LaY3Sc4O12 [Pm] by DFT-r2SCAN => switching barrier upper bound 182 meV/atom, polar well depth upper bound 182 meV/atom, ideal switching field upper bound 813 MV/cm, non-polar reference's energy above the crystal 182 meV/atom